DFT results

r2SCAN run on Ba2Ag3In6 [P-62m] finished: electric field gradient Vzz at Ba = -0.77 ×10²¹ V/m², EFG asymmetry parameter η at the Ba site = 0.00, modulus of the barium nuclear quadrupole coupling e²Qq/h = 4.39 MHz, highest nuclear quadrupole resonance frequency of barium = 2.19 MHz, electric field gradient Vzz at Ag = -2.51 ×10²¹ V/m², EFG asymmetry parameter η at the Ag site = 0.47
r2SCAN+rVV10 with HSE06 band edges run on AgMg2InSe4 [I-42m], Ag on Mg's site finished: trap level Et − Ev (0/-) = 0.94 eV, trap depth Ec − Et (0/-) = 1.28 eV
r2SCAN run on LiYPtSn [F-43m] finished: bulk modulus K = 102 GPa
r2SCAN+SOC run on BaFeC [P4/nmm] finished: mL(Fe) with spins along the c direction = 0.019 μ_B, Fe orbital moment for magnetization along the a axis = 0.045 μ_B
r2SCAN+rVV10 run on KTl2CdCl5 [Immm] finished: closest Cd–Cl contact distance = 2.51 Å, closest Tl–Cl contact distance = 3.13 Å, closest K–Cl contact distance = 3.61 Å
r2SCAN run on YAg2BiS4 [P2/m] finished: ε∞ = 10.2, ionic part of the relative permittivity = 37.7, refractive index (RI) = 3.20, birefringence = 0.326, normal-incidence reflectivity from ε∞ = 0.274, αe = 31.5 Å³ per formula unit
r2SCAN run on Mg2InPN4 [Pmn21], at 600 K finished: phonon frequency below which 50% of the heat is carried = 63 cm-1, phonon frequency below which 90% of the heat is carried = 237 cm-1
r2SCAN run on NiPd2Ge4 [R-3m] finished: ε″ (interband, 0.5 eV) = 46, ε″ (interband, 0.75 eV) = 53, ε″ (interband, 1 eV) = 41, ε″ (interband, 1.25 eV) = 25, ε″ (interband, 1.5 eV) = 22, ε″ (interband, 2 eV) = 19
HSE06 run on NaCuMnSe2 [Cm], -0.8% biaxial strain in the (001) plane finished: calculated E_gap = 1.76 eV
RPBE run on Pt3Ag2B [Cmcm], slab: large (remark: −0.65 eV on another face) finished: E_ads of OH (RPBE) = 0.54 eV
WC run on PdAu8 [I4/mmm] finished: near-Fermi-level density of states (DOS, window half-width ≈ 0.2 eV) = 0.283 states/eV per atom
r2SCAN run on Mn3Co4Sb [I4/mmm] finished: modulus of the antimony nuclear quadrupole coupling e²Qq/h = 16.4 MHz, highest nuclear quadrupole resonance frequency of antimony = 4.93 MHz
r2SCAN run on CdPu4O12 [C2/m] finished: calculated band gap with SOC = 0.00 eV
HSE06 run on TeO3 [Pnma] finished: ε∞ = 4.20, refractive index (RI) = 2.05, birefringence = 0.044, normal-incidence reflectivity from ε∞ = 0.118, αe = 5.81 Å³ per formula unit
PBEsol run on Cr3PtN [P-4m2] finished: near-Fermi-level density of states (DOS, window half-width ≈ 0.4 eV) = 1.042 states/eV per atom, maximum atom-resolved spin moment = 1.145 μ_B
r2SCAN+SOC run on CaLa2InN [P4/mmm] finished: atomic volume = 26.1 A^3/atom
r2SCAN run on Ag6SiF12 [R-3] (remark: may be too low, without LO-TO splitting) finished: largest phonon frequency in the Brillouin zone = 686 cm-1
r2SCAN run on Sr2CoN2 [I4/mmm] finished: shear modulus G = 42 GPa, Young's modulus = 106 GPa
WC run on BaAg2MnTe4 [I222] finished: magnetic moment per atom = 0.42 μ_B/atom
r2SCAN+U shifted to the HSE06 gap run on CoMnSc2O6 [P21/c] finished: long-wavelength refractive index = 2.37, ε∞ = 5.60, optical constant n at 589 nm = 2.52, birefringence Δn at long wavelengths = 0.101, birefringence at 589 nm = 0.134, Abbe number (νd) = 9.6
RS-DDH run on Ag3VS2Se2 [Cmm2] finished: calculated minimum direct band gap = 2.114 eV
HSE06 run on Ca3Ag2Zn2P4 [P-3m1] finished: heat of formation = -0.78 eV/atom
HSE06 run on RbTl2Np3O12 [R-3m] finished: calculated E_gap = 2.32 eV
r2SCAN with HSE06 band edges run on Y2WO6 [P212121], Zr on Y's site, site 4a at 0.02 0.1 0.47, in the growth that favours it most (remark: further charges may be stable) finished: ΔHf (EF = E_VBM + Eg/2) = -0.79 eV
PBEsol run on CaFePN [P4/nmm] finished: bulk modulus K = 145 GPa
r2SCAN run on La3Mg7In2 [R-3m] finished: spectral width of the hyperbolic regime = 0.00 eV, mean imaginary part of the interband dielectric function from 800 to 2500 nm = 44
MS1 run on Ba3CrN3 [P63/m], O at the N position (O_N), substituted fraction x = 1/12 (remark: doubtful: it includes the strain energy of another functional's geometry) finished: substitutional energy = -2.78 eV
r2SCAN with HSE06's shift run on amorphous Ge29Si24Sb16Te31 (remark: a learned potential made the glass) finished: index of refraction (n) for 1550 nm light = 4.518
r2SCAN run on Sr2In3Sn [Cm] finished: mean Bader effective charge QB of Sr = 1.33 e, mean Bader effective charge QB of In = -0.56 e, mean Bader effective charge QB of Sn = -0.99 e
r2SCAN+U with independent particles and r2SCAN+U's gap run on ilmenite-type CuVO3 [R-3] finished: difference in optical absorption threshold between polarizations = 0.08 eV, ε∞ (IPA) = 18.97, optical absorption coefficient α at 589 nm = 63.34 per μm, photovoltaic efficiency limit for an absorber thickness of 30 nm = 18.6 %
TASK run on rock-salt MgSe [Fm-3m], +2.4% uniaxial strain along [001] finished: calculated minimum direct band gap = 4.931 eV [measured: unstrained MgSe (zinc blende, F-43m): band gap = 4.05 eV (300 K)]
WC run on MgPd2Ga [Fm-3m] finished: near-Fermi-level density of states (DOS, window half-width ≈ 0.2 eV) = 0.387 states/eV per atom, average band velocity magnitude at EF = 8.875 10⁵ m/s, elastic tensor component C11 = 149.7 GPa, elastic tensor component C12 = 130.7 GPa